Simulation summary

With r2SCAN+U, we obtain for Eu2ZnVO2Se2 (P3m1) a largest spin-wave velocity of 1.7 km/s and a slowest spin-wave velocity vsw of 0.68 km/s.